When ScPO4 (P63mc, hexagonal) is calculated with r²SCAN, the phonon entropy at 50 K is 22.2 J/(mol K), the phonon entropy at 100 K is 46.8 J/(mol K), the phonon entropy at 200 K is 90.0 J/(mol K), the phonon entropy at 298 K is 125.4 J/(mol K), the phonon entropy at 600 K is 205.8 J/(mol K) and the phonon entropy at 1000 K is 275.4 J/(mol K).

We ran PBEsol+DMFT on BaCoIrCu (Cm, monoclinic) and found that its Sommerfeld coefficient is 35.360 mJ/(mol K²).

We ran r²SCAN on Hf8Pd3Ag (P4/mmm, tetragonal) and found that its E above hull is 2 meV per atom, its cohesive energy E_c is 5.92 eV/atom, its DOS at the Fermi level is 0.54 per eV per atom, its unrenormalised electronic heat capacity coefficient is 15.4 mJ/(mol K²), its density is 13.11 g/cm^3 and its formation energy per atom including spin-orbit coupling is -0.411 eV/atom.

When CuRhO2 (C2/m, monoclinic) is calculated with GGA-PBEsol, the α_V/3 (300 K) is 4.046 ppm/°C, the mode-averaged Grüneisen parameter at room temperature is 0.787, the heat capacity at constant pressure (300 K) is 74.76 J/(mol K) and the S(298.15 K) is 79.72 J/(mol K).

We ran r2SCAN, harmonic on SrCuAs (P63/mmc) and found that its r2SCAN ratio of the top to the bottom of the first phonon gap (1 if gapless) is 1.04, its zero-point energy E_ZP from r2SCAN phonons is 24.7 meV per atom and its S_vib(298 K, r2SCAN) is 113.7 J/(mol K).

When Ca2NiTiO6 (R-3, rhombohedral) is calculated with r2SCAN+U, the phonon entropy at 50 K is 8 J/(mol K), the phonon entropy at 100 K is 38 J/(mol K), the phonon entropy at 200 K is 116 J/(mol K), the phonon entropy at 298 K is 184 J/(mol K), the phonon entropy at 600 K is 335 J/(mol K) and the phonon entropy at 1000 K is 456 J/(mol K).

We ran r²SCAN on La2Pt12Ga7 (P-6, hexagonal) and found that its E above hull is 37 meV per atom, its cohesive energy E_c is 5.40 eV/atom, its DOS at the Fermi level is 0.36 per eV per atom, its unrenormalised electronic heat capacity coefficient is 17.6 mJ/(mol K²), its density is 14.4 g/cm^3 and its formation energy per atom including spin-orbit coupling is -0.799 eV/atom.

We ran r2SCAN+U+rVV10 on FeBAs2O6 (C2/c, monoclinic) and found that its heat capacity C_v at 50 K is 30 J/(mol K), its heat capacity C_v at 100 K is 70 J/(mol K), its heat capacity C_v at 200 K is 132 J/(mol K), its heat capacity C_v at 298 K is 172 J/(mol K), its heat capacity C_v at 600 K is 222 J/(mol K) and its heat capacity C_v at 1000 K is 239 J/(mol K).

When ScTaRu2 (P4/mmm) is calculated with r²SCAN, the E above hull is 20 meV per atom, the cohesive energy E_c is 6.80 eV/atom, the DOS at the Fermi level is 0.19 per eV per atom, the unrenormalised electronic heat capacity coefficient is 1.80 mJ/(mol K²), the density is 11.2 g/cm^3 and the formation energy per atom including spin-orbit coupling is -0.665 eV/atom.

We ran r²SCAN on V5MoRu2 (I4/mmm, tetragonal) and found that its E above hull is 5 meV per atom, its cohesive energy E_c is 5.52 eV/atom, its DOS at the Fermi level is 0.68 per eV per atom, its unrenormalised electronic heat capacity coefficient is 12.72 mJ/(mol K²) and its density is 8.52 g/cm^3.

When IrPd5Zn6 (Cmmm, orthorhombic) is calculated with r²SCAN, the E above hull is 1 meV per atom, the cohesive energy E_c is 3.58 eV/atom, the DOS at the Fermi level is 0.28 per eV per atom, the unrenormalised electronic heat capacity coefficient is 7.8 mJ/(mol K²), the density is 11.18 g/cm^3 and the formation energy per atom including spin-orbit coupling is -0.539 eV/atom.

We ran r²SCAN on MgAg2 (Cmcm, orthorhombic) and found that its E above hull is 13 meV per atom, its cohesive energy E_c is 2.63 eV/atom, its DOS at the Fermi level is 0.30 per eV per atom, its unrenormalised electronic heat capacity coefficient is 2.10 mJ/(mol K²) and its density is 7.51 g/cm^3.

We ran r²SCAN on Ni5Cu2Zn2 (C2/m, monoclinic) and found that its E above hull is 46 meV per atom, its cohesive energy E_c is 3.84 eV/atom, its DOS at the Fermi level is 0.77 per eV per atom, its unrenormalised electronic heat capacity coefficient is 16.29 mJ/(mol K²) and its density is 9.13 g/cm^3.

We ran r2SCAN+rVV10 on an amorphous solid of 25.8% H, 43.4% N, 30.8% Si by atoms, at 2.3 g/cm³ (remark: a learned potential made the glass) and found that its S_vib at room temperature is 1.156 k_B per atom and its zero-point energy (ZPE) is 153 meV per atom.

When SnS2 (R-3m) is calculated with r2SCAN+rVV10, the phonon entropy at 50 K is 9.0 J/(mol K), the phonon entropy at 100 K is 26.7 J/(mol K), the phonon entropy at 200 K is 61.2 J/(mol K), the phonon entropy at 298 K is 87.0 J/(mol K), the phonon entropy at 600 K is 136.5 J/(mol K) and the phonon entropy at 1000 K is 174.3 J/(mol K). In the lab, SnS2 (P-3m1) shows a standard entropy of 87.5 J/(mol K) (298 K).

We ran r²SCAN on RbCm2F8 (C2/m, monoclinic) and found that its E above hull is 0.0 meV per atom, its cohesive energy E_c is 5.14 eV/atom, its DOS at the Fermi level is 0.62 per eV per atom, its unrenormalised electronic heat capacity coefficient is 1.76 ×10⁻⁴ k_B/K per atom, its density is 7.17 g/cm^3 and its M_tot is 13 μB per formula unit.

We ran r2SCAN+rVV10 on Cu2HgSnTeSe3 (Cm, monoclinic) and found that its E above hull is 30 meV per atom, its cohesive energy E_c is 3.16 eV/atom, its DOS at the Fermi level is 0.017 per eV per atom, its unrenormalised electronic heat capacity coefficient is 0.32 mJ/(mol K²), its density is 6.58 g/cm^3 and its formation energy per atom including spin-orbit coupling is -0.273 eV/atom.

When ZrTi2Zn (P4/mmm) is calculated with r²SCAN, the E above hull is 59 meV per atom, the cohesive energy E_c is 4.23 eV/atom, the DOS at the Fermi level is 0.73 per eV per atom, the unrenormalised electronic heat capacity coefficient is 6.92 mJ/(mol K²) and the density is 5.90 g/cm^3.

When Na3UTi2S6 (C2/m) is calculated with r²SCAN, the E above hull is 18 meV per atom, the cohesive energy E_c is 4.63 eV/atom, the DOS at the Fermi level is 0.33 per eV per atom, the unrenormalised electronic heat capacity coefficient is 9.2 mJ/(mol K²), the density is 4.10 g/cm^3 and the formation energy per atom including spin-orbit coupling is -1.648 eV/atom.

When Y3Ir2Si2 (Pbcm, orthorhombic) is calculated with r²SCAN, the E above hull is 16 meV per atom, the cohesive energy E_c is 6.19 eV/atom, the DOS at the Fermi level is 0.47 per eV per atom, the unrenormalised electronic heat capacity coefficient is 7.77 mJ/(mol K²), the density is 8.18 g/cm^3 and the formation energy per atom including spin-orbit coupling is -1.051 eV/atom.

We ran r2SCAN+rVV10 on plumboselite (Pb3O2(SeO3)) and found that its phonon entropy at 50 K is 46.8 J/(mol K), its phonon entropy at 100 K is 108.9 J/(mol K), its phonon entropy at 200 K is 205.2 J/(mol K), its phonon entropy at 298 K is 274.5 J/(mol K), its phonon entropy at 600 K is 415.8 J/(mol K) and its phonon entropy at 1000 K is 526.5 J/(mol K).

When ordered Sn0.25Si0.75O2 (P2/m, monoclinic) is calculated with PET-OMAD-S (machine-learned potential), the min. optical phonon freq. at Γ (imag. as negative) is 173.3 cm-1, the α_V/3 (300 K) is 4.285 ppm/°C, the mode-averaged Grüneisen parameter at room temperature is 1.121, the heat capacity at constant pressure (300 K) is 47.34 J/(mol K) and the S(298.15 K) is 34.59 J/(mol K).

When Mg6Co16Si7 (Fm-3m, cubic) is calculated with r²SCAN, the E above hull is 6 meV per atom, the cohesive energy E_c is 4.34 eV/atom, the DOS at the Fermi level is 0.62 per eV per atom, the unrenormalised electronic heat capacity coefficient is 42.0 mJ/(mol K²) and the density is 6.02 g/cm^3.

We ran r2SCAN, quasi-harmonic to first order, at constant pressure, with the electrons' part, if any on Ti4InC2 (Cmcm) and found that its heat capacity at constant pressure at room temperature (r2SCAN) is 145.6 J/(mol K).